Simulation summary

Within DFT-HSE06, orthorhombic Mo4VSc2MnNi2Li6O16 in P222 is found to have a volume of the unit cell (32 atoms) of 310.7 Å³ and a volume per atom of 9.710 Å³.
BaHg2P2 in I4/mmm was studied in DFT-PBEsol, where its volume of the unit cell (10 atoms) equals 242.2 Å³.
rhombohedral zinc gallium arsenide (ZnGa2As2) in R3m was studied in r2SCAN+rVV10, where its volume of the unit cell (hexagonal axes, Z = 12) equals 1300 Å³.
Within Stillinger-Weber (force field), rhombohedral Zn7S2Se5 in R3m is found to have a volume of the unit cell (hexagonal axes) of 920.4 Å³ and a number of atoms in the cell of 42.
cubic AgPb3 intermetallic in Pm-3m was studied in TPSS, where its volume of the unit cell (4 atoms) equals 108.8 Å³.
rhombohedral hafnium titanium carbide (HfTi2C2) in R-3m was studied in DFT-r2SCAN, where its volume of the unit cell (hexagonal axes) equals 197.2 Å³ and its number of atoms in the cell equals 15.
monoclinic K2P2O5F2 in C2/c was studied in DFT-r2SCAN, where its volume of the unit cell (Z = 4) equals 687.3 Å³ and its volume per atom equals 15.62 Å³.
HfZrW2Si2 in Fmm2 was studied in DFT-r2SCAN, where its volume of the unit cell equals 388.1 Å³ and its number of atoms in the cell equals 24.